Within r2SCAN + spin-orbit coupling, p-type transport in YLaO3 (Imma, orthorhombic) is found to have a peak relaxation-time-normalized power factor at room temperature of 13 ×10¹⁰ W/(m K² s), a peak relaxation-time-normalized power factor at 600 K of 26 ×10¹⁰ W/(m K² s) and a peak relaxation-time-normalized power factor at 900 K of 32 ×10¹⁰ W/(m K² s).

rutile SnO2 (P4_2/mnm, tetragonal) was studied in r2SCAN + spin-orbit coupling, where its intrinsic carrier density at 900 K equals 6.9e+14 cm⁻³.

Within DFT (r2SCAN), ZnPt2Pd3 (Cmmm, orthorhombic) is found to have an average Bader volume of Pd of 14.6 Å³, an average Bader volume of Pt of 17.0 Å³ and an average Bader volume of Zn of 10.5 Å³.

Within DFT (r2SCAN), CuFe (Cmme, orthorhombic) is found to have an iron 3d occupation number per atom of 6.7, a centre of gravity of the occupied Fe 3d states with respect to the Fermi energy of -2.79 eV, a copper 3d occupation number per atom of 9.8 and a centre of gravity of the occupied Cu 3d states with respect to the Fermi energy of -3.19 eV.

Within DFT (r2SCAN), Sc2MnIn (P4/mmm) is found to have a dip position in the reflection spectrum of 460 nm and a reflectivity at the dip of 42 %.

Conduction electrons in TiSc2O5 (Cmc2_1, orthorhombic) was studied in HSE06 + spin-orbit coupling, where its peak relaxation-time-normalized power factor at room temperature equals 16 ×10¹⁰ W/(m K² s), its peak relaxation-time-normalized power factor at 600 K equals 28 ×10¹⁰ W/(m K² s) and its peak relaxation-time-normalized power factor at 900 K equals 32 ×10¹⁰ W/(m K² s).

In2Cd2AgNaS6 (Pm, monoclinic) (periodic 1/1 multilayer) was studied in DFT (LDA) (remark: doubtful: it includes the strain energy of another functional's geometry), where its formation energy equals -0.7 eV/atom.

Within hybrid DFT (HSE06), KZnCO3F (P-6c2, hexagonal) is found to have a computed smallest direct gap of 6.33 eV.

Mg2CdO3 (P-3m1) (-0.8% biaxial strain in the (10-10) plane) was studied in DFT (PBEsol), where its strain energy equals 1.468 meV/atom and its mean biaxial stress (tension positive) equals -2.571 GPa.

Within r2SCAN+rVV10, K(110) on top of NaHoS2(10-14) (remark: this method failed a lab check: work of separation) is found to have a separation work of 0.293 J/m².

Within DFT (r2SCAN), Sc8SiAs3Te4 (R-3m, rhombohedral) is found to have a formation energy of -1.4 eV/atom.

Ni3B2O6 (Pnnm, orthorhombic) (temperature: 300) was studied in Boltzmann equation in PET-OMat, on a structure that the potential relaxed and DFT didn't, where its average lattice thermal conductivity at room temperature from the Boltzmann transport equation with a machine-learned potential equals 9.47 W m⁻¹ K⁻¹, its largest principal value of the lattice thermal conductivity tensor at room temperature (machine learning interatomic potential, phonon BTE) equals 10.12 W m⁻¹ K⁻¹, its MLIP-BTE phonon thermal conductivity at room temperature, minimised over all directions equals 9.14 W m⁻¹ K⁻¹, its κ_L,max/κ_L,min at room temperature (MLIP, BTE) equals 1.11, its average isotopically pure lattice thermal conductivity at room temperature (BTE, machine-learning potential) equals 9.70 W m⁻¹ K⁻¹ and its average phonon broadening relative to mode frequency at room temperature from the BTE with a machine-learning force field equals 1.47 %.